LaScTe2 in R3m, no. 160
functional: r²SCAN+rVV10
La-5d N(E_F) per eV per La atom: 0.50
La-4f N(E_F) per eV per La atom: 0.13
Sc-3d N(E_F) per eV per Sc atom: 0.89
Te-5s N(E_F) per eV per Te atom: 0.004
Te-5p N(E_F) per eV per Te atom: 0.038